When RuSe8Ta3 [Imm2] is calculated with r2SCAN+rVV10, the Bader volume averaged over Ru sites is 15.4 Å3, the Bader volume averaged over Ta sites is 13.7 Å3 and the Bader volume averaged over Se sites is 25.4 Å3.

When Mg3O4Zn [R-3m] is calculated with r2SCAN, the Bader volume averaged over Mg sites is 4.5 Å3, the Bader volume averaged over Zn sites is 8.5 Å3 and the Bader volume averaged over O sites is 13.3 Å3.

When Co2Sn3 [P6_3/mmc] is calculated with r2SCAN, the Bader volume averaged over Co sites is 14.5 Å3 and the Bader volume averaged over Sn sites is 21.7 Å3.

We ran r2SCAN on Ag2CSc2 [R-3m] and found that its Bader volume averaged over Sc sites is 10.9 Å3, its Bader volume averaged over Ag sites is 23.7 Å3 and its Bader volume averaged over C sites is 17.1 Å3.

When Sb5Ti10Zn [I422] is calculated with r2SCAN, the Bader volume averaged over Ti sites is 12.8 Å3, the Bader volume averaged over Zn sites is 19.0 Å3 and the Bader volume averaged over Sb sites is 28.2 Å3.

When Mg2N3V [Cmc2_1] is calculated with r2SCAN, the Bader volume averaged over Mg sites is 5.3 Å3, the Bader volume averaged over V sites is 7.8 Å3 and the Bader volume averaged over N sites is 17.9 Å3.

We ran r2SCAN+U+rVV10 on MnSeO4·5H2O [P-1] and found that its Bader volume averaged over Mn sites is 10.0 Å3, its Bader volume averaged over H sites is 1.8 Å3, its Bader volume averaged over Se sites is 8.5 Å3 and its Bader volume averaged over O sites is 17.2 Å3.

When Ga6MgSn [Amm2] is calculated with r2SCAN, the Bader volume averaged over Mg sites is 6.8 Å3, the Bader volume averaged over Ga sites is 20.3 Å3 and the Bader volume averaged over Sn sites is 26.7 Å3.